Computed values

We ran r2SCAN on MgZnSc4Se8 (F-43m) and found that its unit cell volume is 1366 Å³ and its number of formula units Z is 4.
We ran r2SCAN on Ba5Mg (C2/m) and found that its unit cell volume is 694.7 Å³, its number of atoms in the cell is 12 and its volume per atom is 57.89 Å³.
We ran r²SCAN+rVV10 on TaNbZn6 (P4/mmm) and found that its unit cell volume is 116.8 Å³ and its number of formula units Z is 1.
When TiHfIn (P4/nmm) is calculated with SG4, the unit cell volume is 124.9 Å³, the number of atoms in the cell is 6 and the volume per atom is 20.82 Å³.